First-principles data

Crystal  Space group  System  Functional  DOS within ~0.2 eV of E_F [states/eV per atom]  Average v_F [10⁵ m/s]  Average in-plane stress (tensile positive) [GPa]
AuIn2  Fm-3m  -3% biaxial strain in the (001) plane, other dimensions held  DFT-r2SCAN  0.297  12.63  -5.620